Calculated properties

Compound, Symmetry, Functional, Result
C4SiTiV2, "P3m1, #156", DFT-HSE06, cell volume (8 atoms) 90.71 Å³; volume per atom 11.34 Å³
InMg2Pd, "P4/mmm, #123", PET-OMat-S (machine-learned potential), unit cell volume (4 atoms) 75.76 Å³; volume per atom 18.94 Å³
Chevrel-phase Mo6S8Sn, -, DFT-r2SCAN, "unit cell volume (hexagonal axes, 45 atoms) 850.1 Å³"
CuScSeSrTe2, "Cmcm, #63", PET-OMat-S (machine-learned potential), conventional cell volume (Z = 4) 626.9 Å³
AsIn2P, "P4/mmm, #123", DFT-PBEsol, conventional cell volume 85.53 Å³; number of formula units Z 1
ordered Hf0.5Zr0.5Br2Cl, "C2, #5", r2SCAN+D3(BJ), unit cell volume (16 atoms) 467.5 Å³
TiTa3S6, P6322, r2SCAN+rVV10, volume of the conventional unit cell (Z = 2) 356.2 Å³
δ-AlHO2, "Pmn2_1, #31", revPBE, cell volume V (Z = 2) 59.76 Å³
CaZn25S26, R3, DFT-r2SCAN, "unit cell volume (hexagonal axes, 156 atoms) 3108 Å³"
Ir3Pt5, "P4/mmm, #123", DFT-r2SCAN, volume of the conventional unit cell 119.6 Å³; number of atoms in the cell 8
BeZnSeTe, R3m, DFT-r2SCAN, unit-cell volume (hexagonal axes) 271.7 Å³; number of atoms in the cell 12; volume per atom 22.65 Å³
3R-CaSi2, R-3m, AM05, cell volume (hexagonal axes) 197.3 Å³; number of atoms in the cell 9